With PBEsol+U+V (U and V by linear response), we obtain for tetragonal Fe<sub>2</sub>Mn<sub>2</sub>Ni<sub>2</sub>Zn<sub>2</sub>Sm<sub>4</sub>Ba<sub>4</sub>O<sub>21</sub> (space group P-4m2, tetragonal) (element: Ni) (remark: 4f moments left out) a largest atomic magnetic moment from PBEsol+U+V of 3.75 μ_B.
With r²SCAN, we obtain for monoclinic Pt<sub>5</sub>Pd<sub>2</sub>Ti<sub>2</sub> (space group C2/m, monoclinic) a density of states at the Fermi energy including spin-orbit interaction of 0.64 per eV per atom.
With r²SCAN, we obtain for monoclinic Pt<sub>2</sub>NiCoLa<sub>8</sub> (space group P2/m, monoclinic) a NN La–Co separation of 2.74 Å, a NN La–Ni separation of 2.85 Å and a NN La–Pt separation of 2.87 Å.
Calculations on monoclinic BiSb<sub>7</sub>Te<sub>12</sub> (space group C2/m, monoclinic) with r²SCAN+rVV10 yield an average net Bader charge per Bi atom of 0.76 e, an average net Bader charge per Sb atom of 0.60 e and an average net Bader charge per Te atom of -0.41 e.
With r²SCAN+rVV10 shifted to the HSE06 gap, we obtain for monoclinic ordered Bi<sub>2</sub>Te<sub>0.5</sub>S<sub>2.5</sub> (space group C2/m, monoclinic) a computed absorption onset energy minus bandgap of 0.12 eV, a photon energy hν at the 10 per micron onset of direct absorption of 1.35 eV, an optical absorption coefficient for vertical transitions at a wavelength of 589 nm of 59 per μm and an ideal PCE at 0.5 μm absorber thickness (direct transitions only) of 29.5 %.
Calculations on hexagonal SnCu<sub>2</sub>La<sub>2</sub>Ge (space group P-6m2, hexagonal) with r²SCAN yield a per-atom electron population of the occupied La(5d) states of 2.0, an E<sub>F</sub>-referenced center of mass of the occupied La 5d partial DOS of -2.46 eV, a per-atom electron population of the occupied La(4f) states of 0.2, an E<sub>F</sub>-referenced center of mass of the occupied La 4f partial DOS of -1.69 eV, a per-atom electron population of the occupied Cu(3d) states of 9.7 and an E<sub>F</sub>-referenced center of mass of the occupied Cu 3d partial DOS of -3.25 eV.
With r²SCAN, we obtain for cotunnite-type strontium dihydride (space group Pnma, orthorhombic) (at T = 300 K) a 50% quantile of the κ<sub>L</sub>-weighted phonon frequency distribution of 81 cm⁻¹ and a 90% quantile of the κ<sub>L</sub>-weighted phonon frequency distribution of 134 cm⁻¹.
With HSE, we obtain for Al6NP4As (space group P3m1) (at 4 GPa) an onset of the high-absorption region (α ≥ 10/μm) of 4.253 eV, a reflectivity R(λ = 589 nm) of 22.50 %, a real refractive index (589 nm) of 2.804, an extinction coefficient κ (λ = 589 nm) of 0.043, a real refractive index (193 nm) of 2.457 and an extinction coefficient κ (λ = 193 nm) of 3.105.
Calculations on a (3 1 0)-oriented skutterudite rhodium triarsenide surface with r²SCAN+rVV10 yield a surface energy σ of 1.46 J m-2.
Calculations on a silver-for-indium substitution (AgIn) in amorphous In<sub>0.4</sub>O<sub>0.6</sub> with HSE (remark: this method missed its lab check; a learned potential made the glass; often inside a band) yield a trap level σ over sites (vertical transition 0 → +1, energies from E<sub>v</sub>) of 0.09 eV, a trap level σ over sites (vertical transition 0 → -1, energies from E<sub>v</sub>) of 0.24 eV and a trap level σ over sites (vertical transition -1 → -2, energies from E<sub>v</sub>) of 0.19 eV.
With WC, we obtain for tetragonal In<sub>5</sub>CuY (space group P4/mmm, tetragonal) a density of states within about 0.2 eV of the Fermi energy of 0.436 states/eV per atom.
With r²SCAN+rVV10, we obtain for La5RhS4 (space group I4/mmm) an E<sub>F</sub>-referenced center of mass of the occupied S 3p partial DOS of -4.57 eV.
Calculations on (NH4)2NaVF6 (space group C2/m) with r²SCAN+U yield an energy above hull (E<sub>hull</sub>) of 0.0 meV per atom and a density ρ of 2.50 g/cm3.
Calculations on monoclinic AgC<sub>5</sub>O<sub>3</sub>NH<sub>4</sub>S (space group C2, monoclinic) with r²SCAN yield a Kurtz–Perry effective second-harmonic generation coefficient d<sub>KP</sub> of 1.05 pm/V, a largest nonlinear optical coefficient d with fundamental and second harmonic polarised in the same direction of 1.83 pm/V and a Miller δ of 0.099 pm/V.
With r²SCAN+rVV10, we obtain for Ag2BeSnTe4 (space group I-42m) a computed band gap with SOC of 0.00 eV.
Calculations on Y2Ni2O7 (space group Fd-3m) with r²SCAN+U shifted to the HSE06 gap yield a static refractive index n(0) of 2.95, an ε<sub>∞</sub> of 8.69, a real refractive index (589 nm) of 3.93, a photon energy hν at the 1 per micron onset of direct absorption of 1.83 eV, a computed absorption onset energy minus bandgap of 0.01 eV and a photon energy hν at the 10 per micron onset of direct absorption of 2.25 eV.
With r²SCAN, we obtain for tetragonal Zn<sub>2</sub>AgMg (space group P4mm, tetragonal) an energy width ΔE of the hyperbolic window of 0.00 eV and an average interband dielectric loss factor ε″ over the 800–2500 nm band of 52.
With GFN1-xTB (tight binding), we obtain for cubic ZrSi<sub>5</sub>N<sub>8</sub> (space group F-43m, cubic) a B<sub>0</sub> of 215 GPa.
Calculations on tetragonal RuOCl<sub>4</sub> (space group I4, tetragonal) with r²SCAN+rVV10 yield a density ρ of 3.08 g/cm3, a ΔE vs. competing phases of 93 meV per atom and a cohesive energy of 3.10 eV atom⁻¹.
Calculations on monoclinic Nd<sub>2</sub>LaCs<sub>3</sub>Se<sub>6</sub> (space group C2/m, monoclinic) with r²SCAN+rVV10 yield an average volume per atom of 34.7 Å³/atom.
Calculations on a (10-11)-oriented rhombohedral Co<sub>12</sub>NdB<sub>6</sub> surface (space group R-3m, rhombohedral) (terminated by a half layer of Nd over 2 Co) with r²SCAN yield a scalar surface stress ½ Tr f (positive if tensile) of 1.5 N/m.
Calculations on monoclinic CrMg<sub>5</sub>Se<sub>6</sub> (space group C2/m, monoclinic) with r²SCAN shifted to the HSE06 gap yield a static refractive index n(0) of 2.40, an ε<sub>∞</sub> of 5.77, a real refractive index (589 nm) of 2.39, a static electronic birefringence of 0.017, a birefringence Δn at 589 nm of 0.237 and a photon energy hν at the 1 per micron onset of direct absorption of 1.80 eV.
With HSE, we obtain for Rb2TlFeF6 (space group P21/c) a magnitude of the largest Fe magnetic moment within atomic spheres of 4.12 μ_B.
With HSE, we obtain for a fluorine-for-selenium substitution (FSe) in tetragonal BeCd<sub>4</sub>Se<sub>5</sub> (space group I-4, tetragonal) (on the 8g position, fractional coordinates 0.09, 0.82, 0.78) a transition level (+/−) above E<sub>v</sub> of 1.68 eV and a transition level (+/−) below E<sub>c</sub> of 0.30 eV.
Calculations on monoclinic RhCaSr<sub>2</sub>O<sub>6</sub> (space group P2<sub>1</sub>/c, monoclinic) with r²SCAN yield a shear elastic modulus of 55.6 GPa, an E-modulus of 145 GPa, a Poisson's ratio ν of 0.30, a density ρ of 5.04 g/cm3, a bulk modulus (K) of 122 GPa and an A<sub>U</sub> of 0.40.
With r²SCAN, we obtain for Ba2Pd2Au (space group C2/m) an average volume per atom of 28.9 Å³/atom.
With r²SCAN, we obtain for tetragonal ordered Ga<sub>0.5</sub>Al<sub>0.5</sub>P (space group P-4m2, tetragonal) a density ρ of 3.22 g/cm3, a ΔE vs. competing phases of 4 meV per atom and a cohesive energy of 3.93 eV atom⁻¹.
Calculations on orthorhombic TaTiSi<sub>2</sub> (space group Pmc2<sub>1</sub>, orthorhombic) with GGA-PBEsol (remark: without LO-TO splitting) yield a highest optical phonon frequency at Γ of 462 cm⁻¹.
With r²SCAN+U+rVV10, we obtain for monoclinic CoMgRbCl<sub>5</sub> (space group C2/c, monoclinic) a magnitude of e²qQ/h at the Mg site of 7.67 MHz, a maximum magnesium nuclear quadrupole resonance (NQR) frequency of 2.15 MHz, a V<sub>zz</sub>(Co) of -1.85 ×10²¹ V/m², a cobalt electric field gradient (EFG) asymmetry parameter of 0.71, a magnitude of e²qQ/h at the Co site of 18.8 MHz and a maximum cobalt nuclear quadrupole resonance (NQR) frequency of 3.81 MHz.
Calculations on Li3CeY2S6 (space group C2/m) with r²SCAN yield an E<sub>f</sub> of -2.10 eV atom⁻¹.
With r²SCAN+rVV10, we obtain for rhombohedral NpTm<sub>3</sub>Cs<sub>3</sub>S<sub>8</sub> (space group R-3m, rhombohedral) an in-plane (ab) electron effective mass of 2.9 m₀.
Calculations on a (1 0 0)-oriented filled skutterudite Fe<sub>4</sub>TbP<sub>12</sub> surface (terminated by 4 P over 4 Fe) with r²SCAN yield a vacuum work function of 4.91 eV.